PBE+D3(BJ) gives In9Ga3Se9Te2S (#157) a cell volume of 690.9 Å³ and a number of atoms in the cell of 24.
LDA gives ordered Cs0.5Rb1.5PdH2 (#38) a cell volume of 438.7 Å³ and a number of atoms in the cell of 20.
r2SCAN predicts that MgSr2TeO6 (#123) has a cell volume (10 atoms) of 129.4 Å³.
SevenNet-0 (machine-learned potential) predicts that CsScO2 (R-3m) has a cell volume (hexagonal axes, 12 atoms) of 198.8 Å³.
PET-OMAD-S (machine-learned potential) gives KYSe2 (#164) a cell volume (4 atoms) of 114.0 Å³ and a volume per atom of 28.50 Å³.
MACE-MPA-0 (machine-learned potential) gives HfTiO2S2 (#65) a cell volume of 188.9 Å³ and a number of formula units Z of 2.
r2SCAN predicts that Sr2LaGaO5 (Fmmm) has a cell volume (Z = 8) of 1056 Å³.
SevenNet-0 (machine-learned potential) predicts that Ge2Si3 (Cm) has a cell volume (20 atoms) of 431.8 Å³.
r2SCAN predicts that Pr2Pd2O5 (#84) has a cell volume of 248.2 Å³, a number of formula units Z of 2 and a volume per atom of 13.79 Å³.
BEEF-vdW predicts that In4NP3 (#25) has a cell volume (Z = 1) of 190.3 Å³.
r2SCAN predicts that LuNiC2 (#38) has a cell volume (Z = 2) of 91.76 Å³.
HSE03+SOC predicts that BaPtAuGe2 (#119) has a cell volume of 223.9 Å³, a number of formula units Z of 2 and a volume per atom of 22.39 Å³.
PBEsol predicts that ZrAgAl2 (#123) has a cell volume (Z = 1) of 69.23 Å³.
r2SCAN+U predicts that CsLiNpO3 (#63) has a cell volume of 421.0 Å³ and a number of atoms in the cell of 24.
PBEsol predicts that ordered Hf0.5Ti0.5Zn2Al (#187) has a cell volume of 126.3 Å³ and a number of atoms in the cell of 8.
r2SCAN predicts that Li17Zr9N17 (#160) has a cell volume (hexagonal axes, Z = 3) of 1294 Å³.
r2SCAN gives Hf2ZrTi6CN2 (#8) a cell volume (24 atoms) of 364.2 Å³.
r2SCAN gives Zr2Ir6B (P4/mmm) a cell volume of 132.7 Å³ and a number of atoms in the cell of 9.
LDA predicts that HfNb3O8 (#12) has a cell volume (Z = 2) of 280.0 Å³.
vdW-DF2 gives Sr4Sb2O (#107) a cell volume (14 atoms) of 456.7 Å³.
LDA predicts that Ni3CuAl2 (P3m1) has a cell volume (6 atoms) of 68.22 Å³.
r2SCAN predicts that CsLaTiO4 (#129) has a cell volume of 231.3 Å³ and a number of formula units Z of 2.
PBEsol gives KAuH2 (#71) a cell volume (Z = 4) of 296.8 Å³.
r2SCAN gives BaPdBi (#194) a cell volume (6 atoms) of 191.0 Å³.
r2SCAN predicts that MoBP (#194) has a cell volume (Z = 2) of 67.80 Å³.
r2SCAN+D4 gives AuGeTe (#164) a cell volume (Z = 2) of 148.4 Å³.
PBE gives CaB2SnO6 (R-3) a cell volume (hexagonal axes) of 342.6 Å³ and a number of formula units Z of 3.
r2SCAN+rVV10 gives RbTl4I5 (#71) a cell volume (Z = 2) of 865.6 Å³.
r2SCAN gives Mg6Pd3Sn (#123) a cell volume (Z = 1) of 184.3 Å³.
SevenNet-0 (machine-learned potential) predicts that Mn3FeIr12 (Im-3m) has a cell volume (32 atoms) of 444.8 Å³ and a volume per atom of 13.90 Å³.
PBEsol gives NaVO2 (#166) (remark: not the ground state) a cell volume (hexagonal axes) of 122.5 Å³ and a number of atoms in the cell of 12.
Hartree-Fock predicts that ordered Mg0.5Cd0.5SiSb1.5As0.5 (#1) has a cell volume (8 atoms) of 238.2 Å³.